r2SCAN meta-GGA predicts that Ba2 O3 Sr1 in Immm, #71 has a volume of the conventional unit cell (Z = 2) of 238.7 Å³ and a volume per atom of 19.89 Å³. MEAM (force field) gives wurtzite AlN in P6<sub>3</sub>mc, #186 a volume of the conventional unit cell of 41.76 Å³ and a number of formula units Z of 2.